Simulation summary

Within r²SCAN, defect stannite zinc gallium selenide is found to have a Ga quadrupolar coupling constant CQ (absolute value) of 0.608 MHz, a highest pure quadrupole resonance frequency of gallium of 0.304 MHz, a Vzz(Se) of -21.8 ×10²¹ V/m² and an electric field gradient asymmetry η at the selenium nucleus of 0.49.
The Si self-interstitial (Si_{i}) in akimotoite (magnesium metasilicate) was studied in r2SCAN with HSE06 band edges, where its number of unpaired electrons in the +4 charge state equals 0.00, its number of unpaired electrons in the +2 charge state equals 0.00, its number of unpaired electrons in the +1 charge state equals 1, its number of unpaired electrons in the 0 charge state equals 0.00 and its number of unpaired electrons in the -2 charge state equals 0.00.
Within r2SCAN+rVV10, Cd3ZnTe4 (I-42m) is found to have a dE_g/dP of 79.1 meV/GPa, a calculated ∂Eg/∂(ln V) of -3.56 eV, a calculated derivative of the smallest direct gap with respect to ln V of -3.56 eV and a bulk modulus of elasticity of 44.9 GPa.
orthorhombic platinum silicide (+2% uniaxial strain parallel to [001]) was studied in mBEEF, where its DOS within ~0.2 eV of EF equals 0.233 states/eV per atom, its E_strain equals 4.034 meV/atom and its uniaxial stress (+ tensile, − compressive) equals 4.279 GPa.
Within r²SCAN, Sc2Ni3Ga5 (Cmc2_1, No. 36) is found to have an avg. Bader vol. (Sc) of 11.0 Å³, an avg. Bader vol. (Ni) of 15.6 Å³ and an avg. Bader vol. (Ga) of 16.0 Å³.
Co2CrGa (P4/mmm, No. 123) was studied in r²SCAN, where its Vzz(Co) equals -2.47 ×10²¹ V/m², its electric field gradient asymmetry η at the cobalt nucleus equals 0.00, its Co quadrupolar coupling constant CQ (absolute value) equals 25.1 MHz, its highest pure quadrupole resonance frequency of cobalt equals 5.39 MHz, its Vzz(Cr) equals 0.08 ×10²¹ V/m² and its electric field gradient asymmetry η at the chromium nucleus equals 0.00.
Na2LuWO4(PO4) (Ibca, No. 73) was studied in r²SCAN, where its mean Bader effective charge QB of Na equals 0.91 e, its mean Bader effective charge QB of Lu equals 2.29 e, its mean Bader effective charge QB of W equals 2.94 e, its mean Bader effective charge QB of P equals 3.88 e and its mean Bader effective charge QB of O equals -1.37 e.
Within r²SCAN, Ta6Fe7 (R-3m) is found to have an E_f of -0.09 eV/atom.
Cs3Ga2As3 (P2_1/m, No. 11) was studied in r2SCAN+rVV10, where its nearest-neighbour bond length d(Ga–As) equals 2.46 Å and its nearest-neighbour bond length d(Cs–As) equals 3.49 Å.
Within r2SCAN+rVV10, C16H12Br2CuN8 (P-1, No. 2) is found to have a Cu magnetic moment of 0.56 Bohr magnetons and a Br magnetic moment of 0.10 Bohr magnetons.
Within r2SCAN+rVV10, CrPSe3S (C2/m, No. 12) is found to have a mean Cr on-site force constant of 178 N/m, a mean P on-site force constant of 289 N/m, a mean Se on-site force constant of 133 N/m and a mean S on-site force constant of 160 N/m.
The F–vacancy complex (FO–VO) in rock-salt magnesium oxide was studied in HSE06, where its association energy (isolated defects minus complex) for F_{O}^• + V_{O}^•• -> (F_{O}-V_{O})^••• equals -0.84 eV, its association energy (isolated defects minus complex) for F_{O}^• + V_{O}^• -> (F_{O}-V_{O})^•• equals -0.44 eV and its association energy (isolated defects minus complex) for F_{O}^• + V_{O}^× -> (F_{O}-V_{O})^• equals 0.04 eV.
TmCu2Si2 (I4/mmm) was studied in r²SCAN, where its Tm-5d N(EF) per eV per Tm atom equals 0.35, its Cu-3d N(EF) per eV per Cu atom equals 0.074 and its Si-3p N(EF) per eV per Si atom equals 0.20.
Bi vacancy in Bi2MgS4 (C2/m) (site 4i at 0.35 0 0.14, in the growth that favours it most) was studied in r2SCAN with HSE06 band edges, where its ΔHf (EF = E_VBM + Eg/2) equals 0.97 eV.
Within r2SCAN + SOC, holes in Zn3(BO3)(PO4) (Cm) is found to have a S (300 K, doping 1e+18 cm⁻³) of 687 μV K⁻¹, a S (300 K, doping 1e+19 cm⁻³) of 489 μV K⁻¹, a S (300 K, doping 1e+20 cm⁻³) of 294 μV K⁻¹ and a S (300 K, doping 1e+21 cm⁻³) of 112 μV K⁻¹.
Within HSE06, CsRb2Mg2Cl7 (I4/mmm, No. 139) is found to have a calculated energy band gap of 6.08 eV.
Within r²SCAN, Sr3Ga3SbSi2O14 (P321) is found to have a mean phonon frequency ⟨ω⟩ for Sr atoms of 132 cm-1, a mean phonon frequency ⟨ω⟩ for Ga atoms of 252 cm-1, a mean phonon frequency ⟨ω⟩ for Sb atoms of 246 cm-1, a mean phonon frequency ⟨ω⟩ for Si atoms of 589 cm-1 and a mean phonon frequency ⟨ω⟩ for O atoms of 476 cm-1.
C5H11NO (Fdd2, No. 43) was studied in r2SCAN+rVV10, where its per-atom electron population of the occupied C(2p) states equals 2.9, its centroid of the occupied C 2p PDOS (E_VBM = 0) equals -4.93 eV, its per-atom electron population of the occupied H(1s) states equals 0.7, its centroid of the occupied H 1s PDOS (E_VBM = 0) equals -5.24 eV, its per-atom electron population of the occupied O(2p) states equals 4.8 and its centroid of the occupied O 2p PDOS (E_VBM = 0) equals -3.48 eV.
KHgAs (P6_3/mmc, No. 194) was studied in r2SCAN + SOC (remark: The undoped crystal's own electrons and holes change the coefficient by 10 μV/K or more up to 10²⁰ per cm³ at 300 K, up to 10²⁰ at 600 K and up to 10²⁰ at 900 K, and the second set's often at heavier doping and lower temperature too. Those values, of which some even have their sign reversed, hang on the gap, and on giving electrons and holes the same relaxation time. r2SCAN usually makes a gap too narrow), where its undoped thermopower S at 300 K with relaxation time inversely proportional to the DOS equals -122 μV K⁻¹, its undoped thermopower S at 600 K with relaxation time inversely proportional to the DOS equals -105 μV K⁻¹ and its undoped thermopower S at 900 K with relaxation time inversely proportional to the DOS equals -104 μV K⁻¹.
Within HSE06 + SOC, electron carriers in alpha-arsenic tritelluride is found to have a S (900 K, doping 1e+18 cm⁻³) of -240 μV K⁻¹, a S (900 K, doping 1e+19 cm⁻³) of -360 μV K⁻¹, a S (900 K, doping 1e+20 cm⁻³) of -214 μV K⁻¹ and a S (900 K, doping 1e+21 cm⁻³) of -95 μV K⁻¹.
MgCrP2O7 (C2) was studied in r2SCAN+U and HSE06, where its high-frequency dielectric constant ε∞ equals 2.81, its ionic permittivity equals 8.88, its refractive index equals 1.68, its birefringence equals 0.015, its normal-incidence reflectance below the band gap equals 0.064 and its electronic polarizability αe equals 10.9 Å³ per formula unit.
FeIn2PuO8 (Cmmm) (at 300 K) was studied in r2SCAN+U, where its lattice thermal conductivity κL of an individual 100 nm crystallite along the a axis equals 5.5 W m-1 K-1, its lattice contribution to the thermal conductivity along b within one grain of size 100 nm equals 3.0 W m-1 K-1 and its κL along c in a single 100 nm grain equals 4.6 W m-1 K-1.
Interstitial H in Cu2CdSiTe2S2 (Fmm2) was studied in r2SCAN with HSE06 band edges, where its (+1/-1) transition level above the valence band equals 0.56 eV and its (+1/-1) transition level below the conduction band equals 0.60 eV.
Within r2SCAN+rVV10, C5H8LiNO4 (P2_12_12_1, No. 19) is found to have a N quadrupolar coupling constant CQ (absolute value) of 3.17 MHz and a highest pure quadrupole resonance frequency of nitrogen of 2.66 MHz.